Simulation summary

Ca2CrRuO6 in P21/c by r²SCAN+U => mean Bader basin volume (Ca) 11.1 Å³, mean Bader basin volume (Cr) 7.4 Å³, mean Bader basin volume (Ru) 9.7 Å³, mean Bader basin volume (O) 11.9 Å³
BaCuScTeSe2 in Cmcm, electrons in the conduction band by r²SCAN + SOC (remark: The undoped crystal's own electrons and holes change the coefficient by 10 μV/K or more up to 10¹⁸ per cm³ at 600 K and up to 10¹⁹ at 900 K, and the second set's often at heavier doping and lower temperature too. Those values, of which some even have their sign reversed, hang on the gap, and on giving electrons and holes the same relaxation time. r2SCAN usually makes a gap too narrow. HSE06 gives these bands a gap of 0.93 eV) => Seebeck coefficient at 300 K (doping 1e+18 per cm³) -485 μV/K, Seebeck coefficient at 300 K (doping 1e+19 per cm³) -289 μV/K, Seebeck coefficient at 300 K (doping 1e+20 per cm³) -117 μV/K, Seebeck coefficient at 300 K (doping 1e+21 per cm³) -32 μV/K
Li2InAlSeS3 in P1 by r2SCAN meta-GGA => volume 22.1 Å³ per atom
Sr2Cu3AuGe4 in P-4m2 by r2SCAN meta-GGA => elastic constant (C11) 126 GPa, elastic constant (C12) 42.2 GPa, elastic constant (C13) 64.6 GPa, elastic constant (C33) 130 GPa, elastic constant (C44) 40.4 GPa, elastic constant (C66) 31.0 GPa
Co4Ni in Immm by DFT (PBEsol) => net moment 1.41 μB per atom
Cs2GeClBr3 in Immm by PET-OMAD-S (machine-learned potential) => energy of formation -1.47 eV per atom
LiBiO2 in P4/nmm by r²SCAN+rVV10 => energy of formation -1.58 eV per atom
CeRh3 in Pm-3m by r2SCAN meta-GGA => wavelength (dip in reflectance) 500 nm, reflectance (dip in reflectance) 39 %
Ba2HgZnO2Se2 in P3m1 by r2SCAN meta-GGA => electron density of states mass 0.24 m_e, effective density of conduction states at 300 K 3e+18 per cm³, distance to the next conduction band 0.67 eV, hole mass 1.0 m_e, hole density of states mass 2.3 m_e, effective density of valence states at 300 K 8.8e+19 per cm³
ZrMoN in P4/nmm by HSE06 hybrid DFT (remark: without LO-TO splitting) => top optical phonon 573 cm⁻¹
TiO2 (112) [I41/amd]/cubic SrTiO3 (100) heterojunction by HSE06 hybrid DFT (remark: this method missed its lab check) => valence offset (film less substrate) -0.36 eV, conduction offset (film less substrate) -0.10 eV [expt.: the interface of SrTiO3 with TiO2 (anatase): valence band offset 0.2 eV (TiO2's edge is the higher)]
Cu8Au2Si in C2/m by r2SCAN meta-GGA => interband ε2 (0.5 eV) 121, interband ε2 (0.75 eV) 56, interband ε2 (1 eV) 31, interband ε2 (1.25 eV) 16, interband ε2 (1.5 eV) 9.7, interband ε2 (2 eV) 8.0
hexagonal Nb5Si3 by r2SCAN meta-GGA => density 7.02 g/cm³, energy above competing phases 107 meV/atom, cohesive energy 6.40 eV/atom, states at Fermi level 0.51 per eV per atom [expt.: density 7.05 g/cm³ (hexagonal, stabilized by carbon, nitrogen and boron)]
KNb3O8 in Cmcm by r2SCAN meta-GGA => elastic constant (C11) 222 GPa, elastic constant (C12) 44.3 GPa, elastic constant (C13) 52.1 GPa, elastic constant (C22) 75.1 GPa, elastic constant (C23) 37.4 GPa, elastic constant (C33) 106 GPa
Ca2Pd4SiGeP2 in Amm2 by SevenNet-0 (machine-learned potential) => lowest optical phonon at the zone centre (negative if imaginary) 53.28 cm⁻¹
YCuIn in P-62m by r2SCAN meta-GGA => electrons per atom (filled shells, Y 4d) 2.2, band centre from the Fermi level (filled shells, Y 4d) -2.07 eV, electrons per atom (filled shells, Cu 3d) 9.7, band centre from the Fermi level (filled shells, Cu 3d) -3.28 eV, electrons per atom (filled shells, In 5s) 1.2, band centre from the Fermi level (filled shells, In 5s) -5.90 eV
Ca2Mn2O2SeS in Cm, absolute temperature 300 K by r2SCAN meta-GGA => lattice thermal conductivity 3.9 W/(m K), isotopically pure lattice thermal conductivity 3.9 W/(m K), lattice thermal conductivity in 100 nm grains 2.6 W/(m K), lattice thermal diffusivity 2.0 mm²/s, isochoric heat capacity 1.94 MJ/(m³ K), heat capacity weighted anharmonic linewidth percent of frequency 1.8
CaLaAu2 in Amm2 by r2SCAN meta-GGA => calculated band gap 0.00 eV
NaAg2CrCl6 in P21/c by r²SCAN+U => magnetisation 0.16 T
CaMg2WN4 in Pmn21, free holes by HSE06 + SOC => Seebeck coefficient at 300 K (doping 1e+18 per cm³) 719 μV/K, Seebeck coefficient at 300 K (doping 1e+19 per cm³) 522 μV/K, Seebeck coefficient at 300 K (doping 1e+20 per cm³) 332 μV/K, Seebeck coefficient at 300 K (doping 1e+21 per cm³) 172 μV/K
Ag2SbS3 in Immm by r2SCAN meta-GGA => band centre from the Fermi level (filled shells, S 3p) -3.35 eV
Na2H4TeO6 in C2/m by r²SCAN+rVV10 => volume 10.0 Å³ per atom
BaMgAg2 in R-3m by HSE06 hybrid DFT => volume 29.4 Å³ per atom
Ni6RhPd in P4/mmm by r2SCAN meta-GGA => resistivity times mean free path along worst axis 7.93 ×10⁻¹⁶ Ω m², spin polarisation of current 39 %